r²SCAN predicts that FrWCl7 [P6_3/mmc] has a net moment per formula unit of 0.00 μB.
HSE06 gives In2AsP [I-42d] a net moment per formula unit of 0.00 μB.
r²SCAN gives Y8CuGe5 [I-4] a net moment per formula unit of 0.8 μB.
PBEsol predicts that RuIr2Ge [Fm-3m] (remark: another spin order may be lower) has a net moment per formula unit of 1.53 μB.